Simulation summary

We ran r2SCAN meta-GGA on CsKNa2S2 (P4mm) and found that its E_f is -1.3 eV per atom.

When O13Ru4Tl4 (F-43m) is calculated with r2SCAN meta-GGA, the E_f is -1.1 eV per atom.

When Ag3Ca2Pd2 (C2/m) is calculated with r2SCAN meta-GGA, the E_f is -0.4 eV per atom.

When Cs3NaSe (Pm-3m) is calculated with r2SCAN+rVV10, the E_f is -0.7 eV per atom.

When Ba4BiITe2 (I4/mmm) is calculated with DFT-LDA, the E_f is -1.6 eV per atom.

We ran DFT (PBEsol) on LaY2ScP4 (Imma) (Imma order with 46% unlike pairs) and found that its E_f is -1.6 eV per atom.

We ran rVV10 on LiCdAs (R-3m) and found that its E_f is -0.3 eV per atom.

When Al2HfTa (Cmmm) is calculated with PET-OMAD-S (machine-learned potential), the E_f is -0.3 eV per atom.

When CrMoN4Ti2 (R3m) is calculated with OFR2 (remark: doubtful: it includes the strain energy of another functional's geometry), the E_f is -1.3 eV per atom.

We ran r2SCAN+rVV10 on C12H24Cl2CuMn2N4O8 (P-1) and found that its E_f is -0.6 eV per atom.

We ran r2SCAN+rVV10 on C21H14O5 (P-1) and found that its E_f is -0.2 eV per atom.

When Li5Ni3O10Sn2 (P-1) is calculated with r2SCAN+U, the E_f is -1.8 eV per atom.